DFT results

Q: What does HSE06+D3 give for SiTe2 (space group Ibam, no. 72)?
A: The unit cell volume is 437.5 Å³ and the number of formula units Z is 4.

Task: estimate the r2SCAN+rVV10 result for Ba2CuZrN3 (space group Pmma, no. 51).
Answer: cell volume (14 atoms) 279.7 Å³

Task: estimate the DFT (r2SCAN) result for KAuTe (space group Pmma, no. 51).
Answer: unit cell volume 204.5 Å³ and number of formula units Z 2

Task: estimate the B3PW91 result for Cu4HfTe4 (space group I-42m, no. 121).
Answer: volume of the unit cell (Z = 2) 456.2 Å³ and volume per atom 25.34 Å³

Task: estimate the PBE0 result for Ba3Mg2(CO3)4(C2O4) (space group P-1, no. 2).
Answer: conventional cell volume 344.0 Å³ and number of atoms in the cell 27

Task: estimate the PET-OMat-S (machine-learned potential) result for CoCu (space group C2/m, no. 12).
Answer: unit cell volume 90.84 Å³, number of atoms in the cell 8 and volume per atom 11.36 Å³

Q: What does DFT (r2SCAN) give for La3Pt2N3P2 (space group I4/mmm, no. 139)?
A: The unit cell volume is 343.2 Å³ and the number of atoms in the cell is 20.

Q: What does DFT-PBEsol give for TaNbN2 (space group P-6)?
A: The volume of the conventional unit cell (12 atoms) is 134.7 Å³.

Q: What does DFT (r2SCAN) give for Zn2P2O7 (space group C2/c, no. 15)?
A: The unit cell volume is 488.0 Å³, the number of formula units Z is 4 and the volume per atom is 11.09 Å³.

Task: estimate the DFT-PBEsol result for CaLa2FeO6 (space group R-3, no. 148).
Answer: unit cell volume (hexagonal axes) 378.6 Å³, number of atoms in the cell 30 and volume per atom 12.62 Å³

Q: What does r2SCAN0 give for tetragonal PdO?
A: The volume of the unit cell (4 atoms) is 49.01 Å³.

Q: What does DFT (r2SCAN) give for Ca2Si3 (space group C2/m, no. 12)?
A: The conventional cell volume is 231.6 Å³, the number of atoms in the cell is 10 and the volume per atom is 23.16 Å³.

Task: estimate the MS1 result for ZrTa2Nb3 (space group P4/mmm, no. 123).
Answer: unit cell volume 111.3 Å³ and number of formula units Z 1

Task: estimate the r2SCAN+D3 result for LaTi2Al20 (space group Fd-3m, no. 227).
Answer: unit cell volume (Z = 8) 3091 Å³ and volume per atom 16.80 Å³

Task: estimate the PET-OMat-S (machine-learned potential) result for Ni3Au2AgPb2 (space group Amm2, no. 38).
Answer: unit cell volume (16 atoms) 300.8 Å³ and volume per atom 18.80 Å³

Task: estimate the DFT (r2SCAN) result for CsKB8O12F2 (space group P321, no. 150).
Answer: volume of the unit cell 288.7 Å³ and number of atoms in the cell 24

Task: estimate the hybrid DFT (HSE06) result for vacancy-ordered double perovskite Cs2SnBr6 (space group Fm-3m, no. 225).
Answer: conventional cell volume (36 atoms) 1383 Å³

Q: What does r2SCAN+D3(BJ) give for C16H16N2S4 (space group P-1, no. 2)?
A: The unit-cell volume (38 atoms) is 401.1 Å³.

Q: What does DFT (LDA) give for ZrSiGe2 (space group P3m1, no. 156)?
A: The cell volume V is 197.3 Å³ and the number of atoms in the cell is 8.

Task: estimate the DFT (LDA) result for Ru2CuAl3 (space group P4/mmm, no. 123).
Answer: unit cell volume (Z = 1) 77.01 Å³

Q: What does r2SCAN+D3(BJ) give for Ga5PAs4 (space group I-4m2)?
A: The volume of the conventional unit cell is 438.1 Å³ and the number of formula units Z is 2.

Task: estimate the DFT-PBEsol result for Mg2ZnY2Mn (space group I4mm, no. 107).
Answer: cell volume V (Z = 4) 518.9 Å³

Task: estimate the MACE-MPA-0 (machine-learned potential) result for InCr5S8 (space group C2/m, no. 12).
Answer: unit-cell volume 536.5 Å³ and number of atoms in the cell 28

Q: What does DFT (r2SCAN) give for Sc2NbCrC3 (space group Cmcm, no. 63)?
A: The volume of the unit cell (28 atoms) is 354.2 Å³.

Task: estimate the DFT-PBEsol result for Ac2SeSCl2 (space group P-4m2, no. 115).
Answer: unit cell volume 174.8 Å³ and number of formula units Z 1

Task: estimate the optB86b-vdW result for Ti2AgZn (space group P4/mmm, no. 123).
Answer: unit cell volume 63.40 Å³, number of atoms in the cell 4 and volume per atom 15.85 Å³

Task: estimate the DFT (r2SCAN) result for Al2TaAsO8 (space group Cmmm, no. 65).
Answer: cell volume (Z = 2) 231.0 Å³

Task: estimate the r2SCAN+rVV10 result for C10H9N (space group P21/c, no. 14).
Answer: volume of the unit cell (80 atoms) 715.2 Å³

Task: estimate the DFT (r2SCAN) result for NbRu (space group Cmcm, no. 63).
Answer: cell volume 129.0 Å³ and number of formula units Z 4

Task: estimate the DFT (r2SCAN) result for Y11Si10 (space group I4/mmm).
Answer: volume of the unit cell (84 atoms) 1905 Å³

Q: What does DFT-PBEsol give for La5ScO9 (space group P3m1)?
A: The unit-cell volume (Z = 1) is 226.9 Å³ and the volume per atom is 15.13 Å³.

Task: estimate the DFT (r2SCAN) result for Nb8NiRu3 (space group C2/m, no. 12).
Answer: unit cell volume 393.8 Å³, number of formula units Z 2 and volume per atom 16.41 Å³